ZrPdGa5 in P4/mmm by DFT (r2SCAN) → unscreened plasma energy of free electrons 5.64 eV, least unscreened plasma energy over polarisations 4.05 eV, lowest plasmon 14.71 eV, plasmonic quality −ε1/ε2 at 633 nm 0.03, sunlight absorbed by an opaque piece 35 %, daylight through a 10 nm film 20 %
Ba2Sr3Pd2 in C2/m, no. 12 by DFT (r2SCAN) → unscreened plasma energy of free electrons 1.83 eV, plasmonic quality −ε1/ε2 at 633 nm 0.54, sunlight absorbed by an opaque piece 45 %, daylight through a 10 nm film 48 %, width of hyperbolic range 0.00 eV
Mg2Rh5Ge in Pbam, no. 55 by DFT (r2SCAN) → unscreened plasma energy of free electrons 2.82 eV, least unscreened plasma energy over polarisations 2.75 eV, lowest plasmon 19.48 eV, plasmonic quality −ε1/ε2 at 633 nm 0.33, sunlight absorbed by an opaque piece 32 %, daylight through a 10 nm film 21 %
ScCo2CP in Cmcm, no. 63 by DFT (r2SCAN) → unscreened plasma energy of free electrons 2.87 eV, least unscreened plasma energy over polarisations 2.75 eV, lowest plasmon 19.95 eV, sunlight absorbed by an opaque piece 47 %, daylight through a 10 nm film 24 %, width of hyperbolic range 0.00 eV
ScPtGaSi in Amm2, no. 38 by DFT (r2SCAN) → unscreened plasma energy of free electrons 3.59 eV, least unscreened plasma energy over polarisations 3.28 eV, lowest plasmon 17.15 eV, sunlight absorbed by an opaque piece 46 %, daylight through a 10 nm film 20 %, width of hyperbolic range 0.00 eV
LaCrC in P4/nmm, no. 129 by r2SCAN+rVV10 → unscreened plasma energy of free electrons 3.55 eV, least unscreened plasma energy over polarisations 1.79 eV, lowest plasmon 11.50 eV, sunlight absorbed by an opaque piece 50 %, daylight through a 10 nm film 27 %, width of hyperbolic range 0.00 eV
CaYRhPt in P4mm, no. 99 by DFT (r2SCAN) → unscreened plasma energy of free electrons 2.71 eV, least unscreened plasma energy over polarisations 2.22 eV, lowest plasmon 11.44 eV, plasmonic quality −ε1/ε2 at 633 nm 0.92, sunlight absorbed by an opaque piece 34 %, daylight through a 10 nm film 39 %
Hf3RuAl3Ge2 in P-62m, no. 189 by DFT (r2SCAN) → unscreened plasma energy of free electrons 3.09 eV, least unscreened plasma energy over polarisations 3.00 eV, lowest plasmon 18.49 eV, sunlight absorbed by an opaque piece 48 %, daylight through a 10 nm film 21 %, width of hyperbolic range 0.00 eV
Ti4SnN2Se in P-6m2, no. 187 by DFT (r2SCAN) → unscreened plasma energy of free electrons 4.30 eV, least unscreened plasma energy over polarisations 2.69 eV, lowest plasmon 16.04 eV, plasmonic quality −ε1/ε2 at 633 nm 0.05, sunlight absorbed by an opaque piece 43 %, daylight through a 10 nm film 29 %
Ti2IrPdAl2 in P-6m2, no. 187 by DFT (r2SCAN) → unscreened plasma energy of free electrons 3.34 eV, least unscreened plasma energy over polarisations 3.08 eV, lowest plasmon 18.47 eV, plasmonic quality −ε1/ε2 at 633 nm 0.17, sunlight absorbed by an opaque piece 40 %, daylight through a 10 nm film 23 %
ScCu4Sn in F-43m, no. 216 by DFT (r2SCAN) → unscreened plasma energy of free electrons 4.02 eV, lowest plasmon 14.08 eV, plasmonic quality −ε1/ε2 at 633 nm 0.68, sunlight absorbed by an opaque piece 36 %, daylight through a 10 nm film 17 %, mean interband ε2 from 800 to 2500 nm 28
ScAg2Al in Fm-3m, no. 225 by DFT (r2SCAN) → unscreened plasma energy of free electrons 4.83 eV, lowest plasmon 12.52 eV, plasmonic quality −ε1/ε2 at 633 nm 0.40, sunlight absorbed by an opaque piece 46 %, daylight through a 10 nm film 39 %, mean interband ε2 from 800 to 2500 nm 19